Simulation summary

CaPb2PtO6 (space group Cmmm) | r2SCAN | V_zz at the Ca nucleus: 3.53 ×10²¹ V/m² | asymmetry parameter of the electric field gradient at Ca: 0.40 | magnitude of e²qQ/h at the Ca site: 3.48 MHz | max. NQR freq. (Ca): 0.734 MHz | V_zz at the Pb nucleus: 23.5 ×10²¹ V/m² | asymmetry parameter of the electric field gradient at Pb: 0.52
Rh3Pt2Ga3 (space group Immm) | r2SCAN | G: 56.2 GPa | Young's modulus of elasticity: 155 GPa | negative ratio of transverse to axial strain: 0.38 | crystallographic density D_x: 13.3 g/cm^3 | bulk modulus −V(∂P/∂V): 214 GPa | universal anisotropy: 2.0
Mg3CdSe4 (space group P-43m), (100) surface, ending in half a plane of Mg over 2 Se | r²SCAN+rVV10 | surface energy σ: 0.9 J/m2
monoclinic L-histidine (C6H9N3O2) | optB88-vdW (remark: doubtful: it includes the strain energy of another functional's geometry) | ΔH_f: -0.4 eV/atom
SnPbO3 (space group Pm-3m), cell parameters taken from PbTiO3 | LDA+U (remark: doubtful) | hole effective mass (harmonic mean over directions): 0.607 m_e
MgBaSbF (space group P4/nmm) | r²SCAN+rVV10 (remark: without LO-TO splitting) | top zone-centre optical mode: 292 cm-1
InPt2Zr2Sb (space group I-42d) | r2SCAN | V_zz at the Zr nucleus: -2.76 ×10²¹ V/m² | asymmetry parameter of the electric field gradient at Zr: 0.91 | magnitude of e²qQ/h at the Zr site: 11.8 MHz | max. NQR freq. (Zr): 3.15 MHz | V_zz at the In nucleus: -0.60 ×10²¹ V/m² | asymmetry parameter of the electric field gradient at In: 0.00
Ag3BO3 (space group R-3c) | r2SCAN | average on-site force constant of Ag: 111 N/m | average on-site force constant of B: 574 N/m | average on-site force constant of O: 306 N/m
UAg2Y2Se6 (space group P-1) | r²SCAN+rVV10 | 4p orbital population per Se atom (occupied states): 4.6 | Se 4p-band center vs. VBM (occupied states): -2.65 eV
Sc3LaO6 (space group R3), Lu atom occupying a La lattice site (LuLa), 1 of 4 replaced | PBEsol | computed width of the largest electronic gap close to E_F: 4.198 eV | computed HOMO-LUMO gap: 4.198 eV
SrIrCuZn (space group R3m), -1% uniaxial strain along [1-100] | PET-MAD-S 1.6 (machine-learned potential) | lowest Γ-point phonon frequency excluding acoustic modes (imaginary reported as negative): 64.83 cm-1
Na4FeO3 (space group Cc), at 300 K | r²SCAN+U | percentage ratio of third-order to harmonic forces under classical thermal sampling: 25 | percent 4-phonon contribution to τ⁻¹ of heat-carrying phonons: 15 | percentage of κ_lat carried by phonon coherences: 26
a-Sc2O3, Si atom occupying a Sc site (SiSc), arithmetic mean over sites | HSE06 (remark: this method missed its lab check; a learned potential made the glass; only 1 of 6 sites gave a value) | vertical charge transition level above the VBM, charge 0 to +1: 1.96 eV | vertical trap depth below the conduction band edge for q = 0 → +1: 3.70 eV | vertical charge transition level above the VBM, charge 0 to -1: 5.29 eV | vertical trap depth below the conduction band edge for q = 0 → -1: 0.38 eV
PF3·2HF (1-10) (space group P1), another termination | r²SCAN+rVV10 | surface energy σ: 0.1 J/m2
beta-BaP2O6, at a temperature of 300 K | r2SCAN | percentage ratio of third-order to harmonic forces under classical thermal sampling: 13 | percent 4-phonon contribution to τ⁻¹ of heat-carrying phonons: 12 | percentage of κ_lat carried by phonon coherences: 14
ordered Sr1.5Ca0.5MnO4 (space group P4mm), at a temperature of 300 K | r²SCAN+U | percentage ratio of third-order to harmonic forces under classical thermal sampling: 14 | percent 4-phonon contribution to τ⁻¹ of heat-carrying phonons: 11 | percentage of κ_lat carried by phonon coherences: 12
Cd3STe2 (space group Imm2) | r2SCAN | hole effective mass (harmonic mean over directions): 0.234 m_e
MgCu3Ba2F14 (space group P-1) | r²SCAN shifted to the HSE06 gap | computed absorption onset relative to the band gap: 0.00 eV | direct absorption edge (α = 10 μm⁻¹): 1.95 eV
Tl4PoCl2 (space group I-42d) | r²SCAN+rVV10 | V/N: 32 Å^3/atom
Cs3PrTb2S6 (space group C2/m) | r²SCAN+rVV10 | ΔH_f: -2.2 eV/atom
Mo3Ra4O10 (space group Immm) | r²SCAN+U | maximum integrated spin magnetization within an atomic sphere: 1.25 μB
TiSrSiO5 (space group C2/c), Al atom occupying a Si lattice site (AlSi) | r²SCAN with HSE06 band edges | PL FWHM (300 K, electron capture, initial charge 0): 0.79 eV
NbLi2OF5 (space group C2) | r2SCAN | energy above hull (E_hull): 23 meV per atom | E_coh per atom: 5.10 eV/atom | crystallographic density D_x: 2.57 g/cm^3 [expt.: NbLi2OF5 (Li2ZrF6 type, P-31m): density 3.8 g/cm³ (powder)]
IrRh4La2B4 (space group Fmmm) | r2SCAN | mean Bader basin volume V_Bader of La: 19.5 Å³ | mean Bader basin volume V_Bader of Rh: 16.0 Å³ | mean Bader basin volume V_Bader of Ir: 19.6 Å³ | mean Bader basin volume V_Bader of B: 8.6 Å³